DFT results

monoclinic Ag2HgSnTeSe3 (space group Cm) | HSE06 with spin–orbit coupling | undoped carriers of each sign (300 K) 1.5e+16 per cm³ | undoped carriers of each sign (600 K) 5.9e+17 per cm³ | undoped carriers of each sign (900 K) 3e+18 per cm³
hexagonal Ba3(BO3)As (space group P63/mmc) | r2SCAN with spin–orbit coupling | undoped carriers of each sign (900 K) 4.7e+15 per cm³
monoclinic Rb2C6O4Br2·2H2O (space group P21/c) | r2SCAN with spin–orbit coupling (remark: The undoped crystal's own electrons and holes change the coefficient by 10 μV/K or more up to 10¹⁸ per cm³ at 900 K, and the second set's often at heavier doping and lower temperature too. Those values hang on the gap, and on giving electrons and holes the same relaxation time. r2SCAN usually makes a gap too narrow. HSE06 gives these bands a gap of 2.29 eV) | undoped carriers of each sign (900 K) 1.1e+17 per cm³
rhombohedral Sb4S3 (space group R-3m) | HSE06 with spin–orbit coupling | undoped carriers of each sign (300 K) 2.2e+20 per cm³ | undoped carriers of each sign (600 K) 2.3e+20 per cm³ | undoped carriers of each sign (900 K) 2.4e+20 per cm³
rhombohedral CdGa4As4Se (space group R3m) | HSE06 with spin–orbit coupling | undoped carriers of each sign (600 K) 2.5e+14 per cm³ | undoped carriers of each sign (900 K) 1.6e+16 per cm³
monoclinic RhAsS4 (space group C2/m) | r2SCAN with spin–orbit coupling (remark: The undoped crystal's own electrons and holes change the coefficient by 10 μV/K or more up to 10¹⁹ per cm³ at 900 K, and the second set's often at heavier doping and lower temperature too. Those values hang on the gap, and on giving electrons and holes the same relaxation time. r2SCAN usually makes a gap too narrow. HSE06 gives these bands a gap of 1.41 eV) | undoped carriers of each sign (600 K) 3.9e+16 per cm³ | undoped carriers of each sign (900 K) 1.9e+18 per cm³
hexagonal Ge2Sb2Te5 (space group P-3m1) | HSE06 with spin–orbit coupling | undoped carriers of each sign (300 K) 2.6e+18 per cm³ | undoped carriers of each sign (600 K) 2.6e+19 per cm³ | undoped carriers of each sign (900 K) 7.4e+19 per cm³
orthorhombic Na3AlAs2 (space group Ibam) | r2SCAN with spin–orbit coupling | undoped carriers of each sign (900 K) 9.8e+15 per cm³
trigonal Ge2Sb2Se5 (space group P-3m1) | r2SCAN with spin–orbit coupling (remark: The undoped crystal's own electrons and holes change the coefficient by 10 μV/K or more up to 10²⁰ per cm³ at 300 K, up to 10²⁰ at 600 K and up to 10²⁰ at 900 K, and the second set's often at heavier doping and lower temperature too. Those values, of which some even have their sign reversed, hang on the overlap, and on giving electrons and holes the same relaxation time. r2SCAN can close a real gap. HSE06 gives these bands no gap) | undoped carriers of each sign (300 K) 4.5e+19 per cm³ | undoped carriers of each sign (600 K) 1e+20 per cm³ | undoped carriers of each sign (900 K) 1.8e+20 per cm³
cubic Li2AuTl (space group F-43m) | HSE06 with spin–orbit coupling | undoped carriers of each sign (300 K) 9.9e+21 per cm³ | undoped carriers of each sign (600 K) 1e+22 per cm³ | undoped carriers of each sign (900 K) 1e+22 per cm³
ZnGeAsP (space group Cc) | r2SCAN with spin–orbit coupling | undoped carriers of each sign (600 K) 5.9e+14 per cm³ | undoped carriers of each sign (900 K) 6e+16 per cm³
monoclinic Cu2P7 (space group C2/m) | HSE06 with spin–orbit coupling | undoped carriers of each sign (600 K) 2e+14 per cm³ | undoped carriers of each sign (900 K) 2.9e+16 per cm³
monoclinic ordered Hg0.5Zn0.5Te (space group Cm) | r2SCAN with spin–orbit coupling (remark: The undoped crystal's own electrons and holes change the coefficient by 10 μV/K or more up to 10¹⁸ per cm³ at 600 K and up to 10¹⁹ at 900 K, and the second set's often at heavier doping and lower temperature too. Those values, of which some even have their sign reversed, hang on the gap, and on giving electrons and holes the same relaxation time. r2SCAN usually makes a gap too narrow. HSE06 gives these bands a gap of 0.72 eV) | undoped carriers of each sign (300 K) 2.5e+15 per cm³ | undoped carriers of each sign (600 K) 2e+17 per cm³ | undoped carriers of each sign (900 K) 1.2e+18 per cm³
LiMoS2 (space group P-1) | r2SCAN with spin–orbit coupling (remark: The undoped crystal's own electrons and holes change the coefficient by 10 μV/K or more up to 10¹⁹ per cm³ at 900 K, and the second set's often at heavier doping and lower temperature too. Those values hang on the gap, and on giving electrons and holes the same relaxation time. r2SCAN usually makes a gap too narrow. HSE06 gives these bands a gap of 1.59 eV) | undoped carriers of each sign (600 K) 1.1e+16 per cm³ | undoped carriers of each sign (900 K) 8.8e+17 per cm³
cubic TiRuRhGa (space group F-43m) | r2SCAN with spin–orbit coupling (remark: The undoped crystal's own electrons and holes change the coefficient by 10 μV/K or more up to 10²⁰ per cm³ at 300 K, up to 10²⁰ at 600 K and up to 10²⁰ at 900 K, and the second set's often at heavier doping and lower temperature too. Those values, of which some even have their sign reversed, hang on the overlap, and on giving electrons and holes the same relaxation time. HSE06 gives these bands a gap of 0.09 eV) | undoped carriers of each sign (300 K) 1.4e+20 per cm³ | undoped carriers of each sign (600 K) 2e+20 per cm³ | undoped carriers of each sign (900 K) 2.9e+20 per cm³
tetragonal Hg2GeSe4 (space group I-4) | r2SCAN with spin–orbit coupling (remark: The undoped crystal's own electrons and holes change the coefficient by 10 μV/K or more up to 10¹⁹ per cm³ at 900 K, and the second set's often at heavier doping and lower temperature too. Those values hang on the gap, and on giving electrons and holes the same relaxation time. r2SCAN usually makes a gap too narrow. HSE06 gives these bands a gap of 1.14 eV) | undoped carriers of each sign (600 K) 1.5e+16 per cm³ | undoped carriers of each sign (900 K) 3.4e+17 per cm³
ZnO (space group F-43m) | r2SCAN with spin–orbit coupling (remark: The undoped crystal's own electrons and holes change the coefficient by 10 μV/K or more up to 10¹⁸ per cm³ at 900 K, and the second set's often at heavier doping and lower temperature too. Those values hang on the gap, and on giving electrons and holes the same relaxation time. r2SCAN usually makes a gap too narrow. HSE06 gives these bands a gap of 2.39 eV) | undoped carriers of each sign (600 K) 1.1e+15 per cm³ | undoped carriers of each sign (900 K) 8e+16 per cm³
tetragonal Zr2Ni2GaSb (space group I-42d) | r2SCAN with spin–orbit coupling (remark: The undoped crystal's own electrons and holes change the coefficient by 10 μV/K or more up to 10¹⁸ per cm³ at 600 K and up to 10²⁰ at 900 K, and the second set's often at heavier doping and lower temperature too. Those values, of which some even have their sign reversed, hang on the gap, and on giving electrons and holes the same relaxation time. HSE06 gives these bands a gap of 0.71 eV) | undoped carriers of each sign (600 K) 3.9e+17 per cm³ | undoped carriers of each sign (900 K) 7.8e+18 per cm³
cubic PtAsP (space group P213) | r2SCAN with spin–orbit coupling (remark: The undoped crystal's own electrons and holes change the coefficient by 10 μV/K or more up to 10¹⁸ per cm³ at 900 K, and the second set's often at heavier doping and lower temperature too. Those values hang on the gap, and on giving electrons and holes the same relaxation time. r2SCAN usually makes a gap too narrow. HSE06 gives these bands a gap of 1.10 eV) | undoped carriers of each sign (600 K) 2.4e+16 per cm³ | undoped carriers of each sign (900 K) 8.2e+17 per cm³
tetragonal AgCuHgSnTe4 (space group I-4) | r2SCAN with spin–orbit coupling (remark: The undoped crystal's own electrons and holes change the coefficient by 10 μV/K or more up to 10²⁰ per cm³ at 300 K, up to 10²⁰ at 600 K and up to 10²⁰ at 900 K, and the second set's often at heavier doping and lower temperature too. Those values, of which some even have their sign reversed, hang on the overlap, and on giving electrons and holes the same relaxation time. r2SCAN can close a real gap. HSE06 gives these bands a gap of 0.11 eV) | undoped carriers of each sign (300 K) 3.7e+19 per cm³ | undoped carriers of each sign (600 K) 5.2e+19 per cm³ | undoped carriers of each sign (900 K) 7.8e+19 per cm³
AgInGa4Te8 (space group C2) | r2SCAN with spin–orbit coupling (remark: The undoped crystal's own electrons and holes change the coefficient by 10 μV/K or more up to 10¹⁸ per cm³ at 600 K and up to 10¹⁹ at 900 K, and the second set's often at heavier doping and lower temperature too. Those values, of which some even have their sign reversed, hang on the gap, and on giving electrons and holes the same relaxation time. r2SCAN usually makes a gap too narrow. HSE06 gives these bands a gap of 0.75 eV) | undoped carriers of each sign (300 K) 1.3e+15 per cm³ | undoped carriers of each sign (600 K) 3.3e+17 per cm³ | undoped carriers of each sign (900 K) 3.1e+18 per cm³
rhombohedral Ag6MgF8 (space group R-3) | r2SCAN with spin–orbit coupling (remark: The undoped crystal's own electrons and holes change the coefficient by 10 μV/K or more up to 10¹⁸ per cm³ at 600 K and up to 10²⁰ at 900 K, and the second set's often at heavier doping and lower temperature too. Those values, of which some even have their sign reversed, hang on the gap, and on giving electrons and holes the same relaxation time. r2SCAN usually makes a gap too narrow. HSE06 gives these bands a gap of 2.28 eV; The holes are so heavy that they may hop rather than move in bands, which the calculation assumes) | undoped carriers of each sign (600 K) 3.8e+16 per cm³ | undoped carriers of each sign (900 K) 1.5e+18 per cm³
orthorhombic Ag3VS4 (space group Pmn21) | HSE06 with spin–orbit coupling | undoped carriers of each sign (900 K) 7.3e+16 per cm³
monoclinic ordered Bi2Se0.5S2.5 (space group C2/m) | HSE06 with spin–orbit coupling | undoped carriers of each sign (300 K) 4.6e+15 per cm³ | undoped carriers of each sign (600 K) 1.2e+18 per cm³ | undoped carriers of each sign (900 K) 1.1e+19 per cm³